Computed values

PET-OMAD-S (machine-learned potential) run on IrPtSi (F-43m, No. 216) finished: lowest Γ-point phonon frequency excluding acoustic modes (imaginary reported as negative) = 185.6 cm^-1, average linear thermal expansion coefficient at 300 K = 7.869 ppm/°C, Grüneisen parameter at 300 K = 2.272, isobaric heat capacity at 300 K = 68.40 J/(mol K), entropy (298.15 K) = 89.28 J/(mol K)
DFT-r2SCAN run on MnCoRhGe (F-43m, No. 216) finished: isochoric heat capacity CV at T = 50 K = 18.0 J/(mol K), isochoric heat capacity CV at T = 100 K = 55.6 J/(mol K), isochoric heat capacity CV at T = 200 K = 84.8 J/(mol K), isochoric heat capacity CV at T = 298 K = 92.4 J/(mol K), isochoric heat capacity CV at T = 600 K = 98.0 J/(mol K), isochoric heat capacity CV at T = 1000 K = 99.2 J/(mol K)
DFT-r2SCAN run on Mg3AgAu6 (P21/m, No. 11) finished: energy above the convex hull = 8 meV/atom, E_coh = 3.28 eV/atom, density of states at the Fermi level = 0.26 per eV per atom, unenhanced Sommerfeld coefficient γ = 6.1 mJ/(mol K²), crystallographic density Dx = 13.01 g/cm^3, ΔEf with SOC = -0.428 eV/atom
PBEsol+DMFT run on Sc4Ru3Si (P4/mmm, No. 123) finished: electronic heat capacity coefficient = 11.072 mJ/(mol K²)
r2SCAN, harmonic, at constant volume run on Hf2B2N (R-3m, No. 166) finished: harmonic vibrational heat capacity at 298 K calculated with r2SCAN = 88.0 J/(mol K)
DFT-r2SCAN run on Sr10Ca (C2/m, No. 12) finished: energy above the convex hull = 9 meV/atom, E_coh = 1.82 eV/atom, density of states at the Fermi level = 0.69 per eV per atom, unenhanced Sommerfeld coefficient γ = 17.7 mJ/(mol K²), crystallographic density Dx = 2.48 g/cm^3
DFT-r2SCAN run on MgCdS2 (I-42d) finished: lowest Γ-point phonon frequency excluding acoustic modes (imaginary reported as negative) = 67.32 cm^-1, average linear thermal expansion coefficient at 300 K = 4.132 ppm/°C, Grüneisen parameter at 300 K = 0.481, isobaric heat capacity at 300 K = 90.08 J/(mol K), entropy (298.15 K) = 122.84 J/(mol K)
r2SCAN+rVV10, harmonic, at constant volume run on ZnTe (P6222, No. 180) finished: harmonic vibrational heat capacity at 298 K calculated with r2SCAN = 48.2 J/(mol K); vs experimental value: ZnTe (F-43m): heat capacity = 11.9 cal/(mol K)
DFT-r2SCAN run on Sr2Pt4ZnGe3 (P-4m2, No. 115) finished: energy above the convex hull = 7 meV/atom, E_coh = 4.79 eV/atom, density of states at the Fermi level = 0.51 per eV per atom, unenhanced Sommerfeld coefficient γ = 12.0 mJ/(mol K²), crystallographic density Dx = 10.49 g/cm^3, ΔEf with SOC = -0.822 eV/atom
DFT-r2SCAN run on Sr2MgPt4Si3 (P-4m2) finished: energy above the convex hull = 52 meV/atom, E_coh = 5.16 eV/atom, density of states at the Fermi level = 0.54 per eV per atom, unenhanced Sommerfeld coefficient γ = 12.6 mJ/(mol K²), crystallographic density Dx = 9.34 g/cm^3, ΔEf with SOC = -0.940 eV/atom
PBEsol+DMFT run on Ru4Cu (I4/m, No. 87), +3.6% shear strain between [100] and [001] finished: electronic heat capacity coefficient = 18.295 mJ/(mol K²)
PBEsol+DMFT run on Co6Pd (R-3m, No. 166), (11-20) face, 3.8 Å film finished: electronic heat capacity coefficient = 206.15 mJ/(mol K²)
DFT-r2SCAN run on Hf3Ni (Cmcm, No. 63) finished: energy above the convex hull = 15 meV/atom, E_coh = 6.17 eV/atom, density of states at the Fermi level = 1.10 per eV per atom, unenhanced Sommerfeld coefficient γ = 10.36 mJ/(mol K²), crystallographic density Dx = 12.87 g/cm^3, ΔEf with SOC = -0.240 eV/atom
DFT-PBEsol run on HfNbC2 (P4/mmm, No. 123) finished: entropy (298.15 K) = 73.20 J/(mol K)
DFT-r2SCAN run on Sr2In7Sn (P-4m2, No. 115) finished: energy above the convex hull = 26 meV/atom, E_coh = 2.74 eV/atom, density of states at the Fermi level = 0.25 per eV per atom, unenhanced Sommerfeld coefficient γ = 6.0 mJ/(mol K²), crystallographic density Dx = 6.13 g/cm^3, ΔEf with SOC = -0.380 eV/atom
DFT-r2SCAN run on Ca2Ni2Ge3 (Cmcm, No. 63) finished: energy above the convex hull = 100 meV/atom, E_coh = 4.10 eV/atom, density of states at the Fermi level = 0.44 per eV per atom, unenhanced Sommerfeld coefficient γ = 7.28 mJ/(mol K²), crystallographic density Dx = 5.51 g/cm^3
PET-OMAD-S (machine-learned potential) run on TaHfWMo (F-43m, No. 216) finished: lowest Γ-point phonon frequency excluding acoustic modes (imaginary reported as negative) = 117.6 cm^-1, average linear thermal expansion coefficient at 300 K = 7.290 ppm/°C, Grüneisen parameter at 300 K = 1.739, isobaric heat capacity at 300 K = 97.40 J/(mol K), entropy (298.15 K) = 153.64 J/(mol K)
PBEsol+DMFT run on Hf2MoPt (P4/mmm, No. 123) finished: electronic heat capacity coefficient = 6.744 mJ/(mol K²)
DFT-r2SCAN run on Ca2ZnAsP (Cmc21, No. 36) finished: vibrational contribution to the entropy at 50 K = 13.5 J/(mol K), vibrational contribution to the entropy at 100 K = 50.0 J/(mol K), vibrational contribution to the entropy at 200 K = 115.0 J/(mol K), vibrational contribution to the entropy at 298 K = 160.0 J/(mol K), vibrational contribution to the entropy at 600 K = 244.0 J/(mol K), vibrational contribution to the entropy at 1000 K = 307.0 J/(mol K)
r2SCAN+rVV10 run on LiBaSb (P63/mmc, No. 194) finished: isochoric heat capacity CV at T = 50 K = 33.3 J/(mol K), isochoric heat capacity CV at T = 100 K = 51.3 J/(mol K), isochoric heat capacity CV at T = 200 K = 65.7 J/(mol K), isochoric heat capacity CV at T = 298 K = 70.2 J/(mol K), isochoric heat capacity CV at T = 600 K = 73.5 J/(mol K), isochoric heat capacity CV at T = 1000 K = 74.4 J/(mol K)
DFT-r2SCAN run on Rb2Co3S4 (Ibam, No. 72) finished: vibrational contribution to the entropy at 50 K = 43.2 J/(mol K), vibrational contribution to the entropy at 100 K = 116.1 J/(mol K), vibrational contribution to the entropy at 200 K = 231.3 J/(mol K), vibrational contribution to the entropy at 298 K = 311.4 J/(mol K), vibrational contribution to the entropy at 600 K = 462.6 J/(mol K), vibrational contribution to the entropy at 1000 K = 575.1 J/(mol K)
PBEsol+DMFT run on Ru4Al9In3 (P2/m) finished: electronic heat capacity coefficient = 2.88 mJ/(mol K²)
DFT-r2SCAN run on Ti2Te (Cmcm, No. 63) finished: energy above the convex hull = 145 meV/atom, E_coh = 4.33 eV/atom, density of states at the Fermi level = 0.60 per eV per atom, unenhanced Sommerfeld coefficient γ = 4.26 mJ/(mol K²), crystallographic density Dx = 6.78 g/cm^3, ΔEf with SOC = -0.438 eV/atom
DFT-r2SCAN run on Hf2RhPt (Pmc21, No. 26) finished: energy above the convex hull = 30 meV/atom, E_coh = 7.02 eV/atom, density of states at the Fermi level = 0.75 per eV per atom, unenhanced Sommerfeld coefficient γ = 7.08 mJ/(mol K²), crystallographic density Dx = 14.95 g/cm^3, ΔEf with SOC = -1.055 eV/atom
PBEsol+DMFT at 600 K with a fixed double counting run on Dy4Mg3Co2 (P2/m) (remark: 4f levels left out) finished: magnetic-ion character at the poorer band edge in DMFT, set to 0 if gapless or if a wide band determines the gap = 0.00 %, electronic heat capacity coefficient by DMFT = 24.75 mJ/(mol K²)
DFT-r2SCAN run on La2MgAg3Sn4 (P-4m2, No. 115) finished: energy above the convex hull = 21 meV/atom, E_coh = 3.62 eV/atom, density of states at the Fermi level = 0.32 per eV per atom, unenhanced Sommerfeld coefficient γ = 7.5 mJ/(mol K²), crystallographic density Dx = 7.30 g/cm^3, ΔEf with SOC = -0.495 eV/atom
a learned potential, harmonic, on a structure that the potential relaxed and DFT didn't run on Ag3CdBeIn3Te8 (P-4, No. 81) finished: edge ratio ν_high/ν_low of the lowest-lying vibrational band gap predicted by an ML potential (1 for a gapless spectrum) = 1.09, EZP (ML potential) = 23.3 meV/atom, vibrational entropy at 298 K from a machine-learning potential = 714 J/(mol K)
r2SCAN+rVV10 run on Ba2BiFeS5 (Pnma) finished: vibrational contribution to the entropy at 50 K = 45.9 J/(mol K), vibrational contribution to the entropy at 100 K = 122.4 J/(mol K), vibrational contribution to the entropy at 200 K = 241.2 J/(mol K), vibrational contribution to the entropy at 298 K = 322.2 J/(mol K), vibrational contribution to the entropy at 600 K = 473.4 J/(mol K), vibrational contribution to the entropy at 1000 K = 586.8 J/(mol K)
DFT-r2SCAN run on Y3Rh2Sn (P4/mmm, No. 123) finished: energy above the convex hull = 73 meV/atom, E_coh = 5.23 eV/atom, density of states at the Fermi level = 0.43 per eV per atom, unenhanced Sommerfeld coefficient γ = 6.12 mJ/(mol K²), crystallographic density Dx = 7.38 g/cm^3, ΔEf with SOC = -0.815 eV/atom
DFT-r2SCAN run on La8CoNi2Ir (P2/m, No. 10) finished: energy above the convex hull = 66 meV/atom, E_coh = 4.62 eV/atom, density of states at the Fermi level = 0.72 per eV per atom, unenhanced Sommerfeld coefficient γ = 20.4 mJ/(mol K²), crystallographic density Dx = 6.62 g/cm^3, ΔEf with SOC = -0.229 eV/atom
DFT-r2SCAN run on RhPd3Cu12 (P4/mmm) finished: energy above the convex hull = 15 meV/atom, E_coh = 4.09 eV/atom, density of states at the Fermi level = 0.49 per eV per atom, unenhanced Sommerfeld coefficient γ = 18.6 mJ/(mol K²), crystallographic density Dx = 9.98 g/cm^3
PBEsol+DMFT run on Co2Al (Cmmm, No. 65), (100) face, 4.0 Å film finished: electronic heat capacity coefficient = 54.00 mJ/(mol K²)